When Ba1 Fe3 Ni6 P5 (space group P6$_3$/mmc) is calculated with PBE, the total magnetic moment is 0.32 μB per formula unit.

When Lu1 O9 Ta3 (space group P2$_1$/m) is calculated with r2SCAN+rVV10, the magnetic moment per formula unit is 0.00 μB.

We ran r2SCAN+U on F3 Fe2 Li2 O8 S2 (space group R3) (remark: the magnetic order is undecided) and found that its magnetic moment is 1.00 μB per formula unit.

We ran r2SCAN on Al1 Bi1 S2 (space group P2/c) and found that its magnetic moment is 0.00 μB/formula unit.

When Ag3 P1 S4 (space group Pmn2$_1$) is calculated with r2SCAN+rVV10, the magnetic moment per formula unit is 0.00 μB.

When Li1 O3 Pa1 (space group R3c) is calculated with r2SCAN+rVV10, the magnetic moment is 0.00 μB per formula unit.

We ran PBE on Sn1 Ti2 (space group P6$_3$/mmc) and found that its magnetic moment per formula unit is 0.00 μB.

We ran r2SCAN on B2 La1 Os3 (space group P6/mmm) and found that its total magnetic moment is 0.00 μB per formula unit.

We ran r2SCAN+rVV10 on Cs1 S2 (space group Cm) and found that its total magnetic moment is 0.00 μB per formula unit.

When olivine-type MgAl$_2$S$_4$ is calculated with r2SCAN, the total spin moment per formula unit is 0.00 μB.

When Al1 P1 Se1 Zn1 (space group R3m) is calculated with HSE06+D3, the total spin moment is 0.00 μB per formula unit.

We ran PBEsol on Cd1 Cs2 F6 Ni1 (space group Fm$\bar{3}$m) (remark: not the ground state) and found that its magnetic moment per formula unit is 2.0 μB.

When Cd1 Co2 Mg1 O4 (space group R3m) is calculated with HISS (remark: not the ground state), the total magnetic moment is 6.0 μB/formula unit.

When Fe1 O6 Rh3 (space group R3) is calculated with r2SCAN, the net moment is 0.00 μB per formula unit.

We ran rev-vdW-DF2 on I1 La1 Te1 (space group Pmmn) and found that its total spin moment is 0.00 μB/formula unit.

When Mn3 O12 V4 Y1 (space group C2/m) is calculated with r2SCAN (remark: another spin order may be lower), the net magnetic moment per formula unit is 2.62 μB.